DFT results

* trigonal Cd₄HgZnS₆ [No. 156], cell parameters taken from Cd₄HgZnSe₆: DFT (PBEsol) Voigt–Reuss–Hill shear modulus 19.77 GPa, VRH Young's modulus 49.30 GPa, second-order elastic constant C11 59.04 GPa, second-order elastic constant C12 21.94 GPa, second-order elastic constant C13 14.93 GPa
* rhombohedral Cd₅ZnSSe₅ [No. 146]: Stillinger-Weber (force field) Voigt–Reuss–Hill shear modulus 32.77 GPa, VRH Young's modulus 82.47 GPa, second-order elastic constant C11 101.7 GPa, second-order elastic constant C12 36.03 GPa, second-order elastic constant C13 32.17 GPa, second-order elastic constant C33 107.6 GPa
* Pd2Pt2Ni7 [C2/m]: EAM (force field) Voigt–Reuss–Hill shear modulus 55.03 GPa, VRH Young's modulus 149.6 GPa, Poisson's ratio (Hill) 0.359, polycrystalline longitudinal sound velocity 4.468 km/s, isotropic aggregate V_S 2.094 km/s, Debye characteristic temperature from elastic data 304.9 K
* Pb3Cd2S5 [C2/m]: PET-MAD-S 1.6+D3(BJ) (machine-learned potential) Voigt–Reuss–Hill shear modulus 28.12 GPa, VRH Young's modulus 73.40 GPa, Poisson's ratio (Hill) 0.305, polycrystalline longitudinal sound velocity 3.773 km/s, isotropic aggregate V_S 1.998 km/s, Debye characteristic temperature from elastic data 231.3 K